Simulation summary

r²SCAN+rVV10 run on Na2GeB6Bi (space group P-3m1) finished: unit-cell volume (20 atoms) = 304.0 Å³
r2SCAN run on NaErP2S6 (space group P-1) finished: unit-cell volume = 447.6 Å³, number of atoms in the cell = 20, volume per atom = 22.38 Å³
r2SCAN run on ThS2O8 (space group P4/nnc) finished: unit-cell volume (Z = 2) = 329.6 Å³, volume per atom = 14.98 Å³
r2SCAN run on FeN2 (space group Pnnm) (remark: doubtful: it relaxed to a cell whose proportions differ from the given one's by over 8%) finished: unit-cell volume (Z = 2) = 48.22 Å³, volume per atom = 8.036 Å³
r²SCAN+rVV10 run on C16H22Ce2O14P4 (space group P-1) finished: unit-cell volume (58 atoms) = 575.9 Å³
PBE run on AgNaSe (space group P4/nmm) finished: unit-cell volume (Z = 2) = 135.5 Å³
r2SCAN run on ZnHfMg14 (space group P-6m2) finished: unit-cell volume = 347.8 Å³, number of formula units Z = 1
r2SCAN run on BiAuAg2 (space group F-43m) finished: unit-cell volume (Z = 4) = 331.7 Å³
LDA run on SnHfTl4F12 (space group P-3m1) finished: unit-cell volume = 280.5 Å³, number of formula units Z = 1
r2SCAN run on Sc5Te2 (space group Cmcm) finished: unit-cell volume = 646.0 Å³, number of atoms in the cell = 28
PBE run on Co2Fe2Mn (space group Fmmm) finished: unit-cell volume (20 atoms) = 224.3 Å³
HSE06+D3(BJ) run on C2H6Cd (space group P21/c) finished: unit-cell volume = 189.6 Å³, number of formula units Z = 2, volume per atom = 10.54 Å³
PBEsol run on Pb2ZnPtO6 (space group R3) finished: unit-cell volume (hexagonal axes) = 380.0 Å³, number of formula units Z = 3, volume per atom = 12.67 Å³
PET-OMAD-S (machine-learned potential) run on ZnNaAs (space group P4/nmm) finished: unit-cell volume = 119.9 Å³, number of formula units Z = 2
PET-OMAD-S (machine-learned potential) run on Sn3InAg4Sb4 (space group Pm) finished: unit-cell volume = 276.4 Å³, number of atoms in the cell = 12
HSE06+D3 run on ordered AlSb0.5P0.5 (space group I-42d) finished: unit-cell volume (16 atoms) = 377.3 Å³